First-principles data

formula  symmetry  system  method  remark  result
amorphous Ge46Sb19As5Te30  -  -  r2SCAN+rVV10  a learned potential made the glass; this method failed its lab check; its conductivities tend to be low  Allen-Feldman thermal conductivity (600 K) 0.173 W/(m K)
Ga4La2Ni3Ru  P-4m2  -  r²SCAN  -  shear modulus 38.7 GPa; Young's modulus 104 GPa; Poisson ratio 0.34; density 7.85 g/cm³; hydrostatic bulk modulus 112 GPa; universal anisotropy index 0.11
Ga2PSb  R3m  +2.4% biaxial strain in the (0001) plane, other dimensions held  HSE  -  energy relative to the unstrained cell 13.58 meV/atom; mean in-plane stress, positive in tension 3.497 GPa
CLa6Mg23  Fm-3m  -  r²SCAN  -  phonon energy below which half of the resistivity at 77 K lies 11 meV
NiPRh  P4/nmm  neutral V_P center, P-rich conditions  r²SCAN  -  unrelaxed formation energy 4.06 eV; change of net moment 0.0 μB
cubic BN(110) on top of BiOF(001)  -  -  r2SCAN+rVV10 with HSE06 band edges  -  valence offset (film less substrate) 1.48 eV; conduction offset (film less substrate) 3.07 eV
Ge2Li7  Cmmm  -  HSE06+SOC  -  undoped conductivity over relaxation time (300 K) 140 ×10¹⁸ per Ω m s; undoped conductivity over relaxation time (600 K) 140 ×10¹⁸ per Ω m s; undoped conductivity over relaxation time (900 K) 140 ×10¹⁸ per Ω m s
BeS4Zn3  I-42m  -  GGA-PBEsol  -  mean electron effective mass 0.22 electron masses
Ni8Pt2Sb  C2/m  -  r²SCAN  -  site moments (Pt) 0.29 μB
2H-CuInO2  P63/mmc  -  HSE06+SOC  -  undoped conductivity over relaxation time (a, 900 K) 0.00050 ×10¹⁸ per Ω m s; undoped conductivity over relaxation time (c, 900 K) 0.00036 ×10¹⁸ per Ω m s
Ni5Pd  Cmmm  -  r²SCAN  -  colour CIELAB (L*) 88; colour CIELAB (a*) -3; colour CIELAB (b*) 6; colour CIELAB (C*) 7
mu-Co6Nb7  -  under 4 GPa  r²SCAN  -  change in volume -1.706 %